beta-zirconium nitride bromide, bromine-on-nitrogen antisite defect, in the growth regime where the defect forms most readily by r2SCAN+rVV10 with HSE06 band edges (remark: further charges may be stable) => formation energy with Fermi level in mid gap 2.82 eV
GeSSe (space group #14), substitutional nitrogen impurity at the selenium site, in the growth regime where the defect forms most readily by r2SCAN+rVV10 with HSE06 band edges => formation energy with Fermi level in mid gap 3.15 eV
Ag3PS4 (space group Pmn21), S vacancy, site 4b at 0.22 0.66 0.57, in the growth that favours it most by r2SCAN with HSE06 band edges (remark: further charges may be stable) => formation energy with Fermi level in mid gap 1.23 eV
scheelite-type dysprosium niobate, oxygen self-interstitial, in the growth regime where the defect forms most readily by r2SCAN with HSE06 band edges => formation energy with Fermi level in mid gap 2.25 eV
CdCu2GeS2Se2 (space group #5), substitutional fluorine impurity at the selenium site, in the growth regime where the defect forms most readily by r2SCAN with HSE06 band edges => formation energy with Fermi level in mid gap 1.22 eV
SrCa3Ge2 (space group Pmc21), La on Ca's site, site 2b at 0.5 0.43 0.04, in the growth that favours it most by r2SCAN with HSE06 band edges => formation energy with Fermi level in mid gap -0.02 eV
CdZnO2 (space group Pna21), F on O's site, site 4a at 0.06 0.61 0.36, in the growth that favours it most by r2SCAN with HSE06 band edges (remark: further charges may be stable; Its formation energy is below zero at every Fermi level, so either the crystal takes up this defect in bulk, or a competing phase that would limit it isn't listed) => formation energy with Fermi level in mid gap -0.86 eV
B6F2Li2O9 (space group #9), missing oxygen atom, 4a site, fractional coordinates 0.25, 0.31, 0.57, growth limit where the defect forms most readily by r2SCAN with HSE06 band edges (remark: further charges may be stable) => formation energy with Fermi level in mid gap 1.71 eV
MgZn2N2 (space group P-3m1), Mg vacancy, in equilibrium with the phases into which the crystal would decompose by r2SCAN with HSE06 band edges (remark: further charges may be stable) => formation energy with Fermi level in mid gap 0.99 eV
C22H24N4O4Zn (space group #2), missing oxygen atom, 2i, frac. coords. 0.12 0.82 0.14, atomic μ fixed by the host's decomposition phases by r2SCAN+rVV10 with HSE06 band edges (remark: further charges may be stable) => formation energy with Fermi level in mid gap 1.44 eV
spinel ZnIn2O4 (space group Fd-3m), interstitial H, in the growth that favours it most by r2SCAN with HSE06 band edges => formation energy with Fermi level in mid gap -0.15 eV
Ca3HfZr2N6 (space group C2/m), interstitial H, in the growth that favours it most by r2SCAN with HSE06 band edges => formation energy with Fermi level in mid gap 0.72 eV
Mg2S4SeZn3 (space group #119), substitutional lithium impurity at the magnesium site, in the growth regime where the defect forms most readily by r2SCAN with HSE06 band edges (remark: further charges may be stable) => formation energy with Fermi level in mid gap 0.03 eV
Cu6S8Se4Sn3Zn3 (space group #8), substitutional fluorine impurity at the selenium site, 2a site, fractional coordinates 0.22, 0, 0.42, growth limit where the defect forms most readily by r2SCAN with HSE06 band edges (remark: further charges may be stable) => formation energy with Fermi level in mid gap 1.11 eV
indium gallium zinc oxide (space group #160), substitutional zirconium impurity at the zinc site, in the growth regime where the defect forms most readily by r2SCAN with HSE06 band edges (remark: further charges may be stable) => formation energy with Fermi level in mid gap -1.63 eV
Ag2AlInTe4 (space group #82), substitutional magnesium impurity at the aluminum site, in the growth regime where the defect forms most readily by r2SCAN+rVV10 with HSE06 band edges => formation energy with Fermi level in mid gap 0.21 eV
ε-silver vanadium oxide, missing silver atom, chemical potentials set by the host's decomposition products by r2SCAN with HSE06 band edges (remark: further charges may be stable) => formation energy with Fermi level in mid gap 1.38 eV
Ag2CdS3SeSn (space group #8), missing selenium atom, in the growth regime where the defect forms most readily by r2SCAN+rVV10 with HSE06 band edges (remark: further charges may be stable) => formation energy with Fermi level in mid gap 1.56 eV
Zn2Sn2As3P (space group C2), As on P's site, in the growth that favours it most by r2SCAN+rVV10 with HSE06 band edges => formation energy with Fermi level in mid gap -0.01 eV
CsSmSiS4 (space group P212121), Tb on Sm's site, in the growth that favours it most by r2SCAN+rVV10 with HSE06 band edges => formation energy with Fermi level in mid gap -0.01 eV
Ag2ErSe4Tb (space group #35), substitutional strontium impurity at the silver site, in the growth regime where the defect forms most readily by r2SCAN with HSE06 band edges => formation energy with Fermi level in mid gap 2.03 eV
Gd2S3-type yttria, interstitial lithium atom, in the growth regime where the defect forms most readily by r2SCAN with HSE06 band edges => formation energy with Fermi level in mid gap -1.27 eV
Li2Se4SnZn (space group #7), substitutional nitrogen impurity at the selenium site, 2a site, fractional coordinates 0.12, 0.18, 0.5, growth limit where the defect forms most readily by r2SCAN with HSE06 band edges (remark: further charges may be stable) => formation energy with Fermi level in mid gap 2.96 eV
Al2CaF2O8Sr5 (space group #42), substitutional lanthanum impurity at the strontium site, 8d site (0.17, 0, 0.34), growth conditions most favorable to the defect by r2SCAN with HSE06 band edges (remark: further charges may be stable) => formation energy with Fermi level in mid gap -0.36 eV
Al3N4Sc (space group #8), substitutional zirconium impurity at the scandium site, in the growth regime where the defect forms most readily by r2SCAN with HSE06 band edges (remark: further charges may be stable) => formation energy with Fermi level in mid gap 0.17 eV
double perovskite MoO6Sr2Zn (space group #87), substitutional lithium impurity at the zinc site, in the growth regime where the defect forms most readily by r2SCAN with HSE06 band edges => formation energy with Fermi level in mid gap 0.02 eV
2H-molybdenum ditelluride (space group #194), substitutional tungsten impurity at the molybdenum site, in the growth regime where the defect forms most readily by r2SCAN+rVV10 with HSE06 band edges (remark: further charges may be stable) => formation energy with Fermi level in mid gap 0.09 eV
Ag2HgSnTe3S (space group Cm), F on S's site, in the growth that favours it most by r2SCAN+rVV10 with HSE06 band edges (remark: further charges may be stable) => formation energy with Fermi level in mid gap 1.23 eV
ZnSnSbAs (space group Cc), O on As's site, in the growth that favours it most by r2SCAN+rVV10 with HSE06 band edges => formation energy with Fermi level in mid gap 1.82 eV
CN4Si2 (space group #41), substitutional oxygen impurity at the nitrogen site, Wyckoff site 8b, x = 0.03, y = 0.09, z = 0.06, at equilibrium with the host's decomposition phases by r2SCAN with HSE06 band edges => formation energy with Fermi level in mid gap 2.79 eV
rhombohedral Sb2Te3 (space group R-3m), interstitial W, in the growth that favours it most by r2SCAN+rVV10 with HSE06 band edges (remark: further charges may be stable) => formation energy with Fermi level in mid gap 3.06 eV
AsCuMg (space group #129), substitutional lithium impurity at the magnesium site, in the growth regime where the defect forms most readily by r2SCAN with HSE06 band edges (remark: Its formation energy is below zero at every Fermi level, so either the crystal takes up this defect in bulk, or a competing phase that would limit it isn't listed) => formation energy with Fermi level in mid gap -0.34 eV